r2SCAN+U run on BaW2O6 (space group C2/m) finished: r2SCAN+U BTE phonon MFP at 50% thermal conductivity accumulation at 300 K = 12.9 nm, four-phonon scattering fraction for heat-carrying modes at 300 K from the Boltzmann transport equation with r2SCAN+U = 7.7 %, normalised phonon thermal conductivity κph/κph,bulk at grain size d = 50 nm and T = 300 K (r2SCAN+U) = 72.7 %
r2SCAN+U run on MnGa2O4 (space group Fd-3m) finished: r2SCAN+U BTE phonon MFP at 50% thermal conductivity accumulation at 300 K = 109.6 nm, four-phonon scattering fraction for heat-carrying modes at 300 K from the Boltzmann transport equation with r2SCAN+U = 3.7 %
r2SCAN+U run on Co3Mn7O11 (space group P1) finished: r2SCAN+U BTE phonon MFP at 50% thermal conductivity accumulation at 300 K = 27.4 nm, four-phonon scattering fraction for heat-carrying modes at 300 K from the Boltzmann transport equation with r2SCAN+U = 6.8 %